First-principles data

Task: estimate the GGA-PBEsol result for Fe₄AlSi₃ in P4/mmm, no. 123.
Answer: volume 10 Å³/atom